HSE06+SOC predicts that hole carriers in AgIr(SO<sub>4</sub>)<sub>2</sub> (C2/m) has a maximum PF/τ at room temperature of 14 ×10¹⁰ W/(m K² s), a maximum PF/τ at 600 K of 17 ×10¹⁰ W/(m K² s) and a maximum PF/τ at 900 K of 16 ×10¹⁰ W/(m K² s).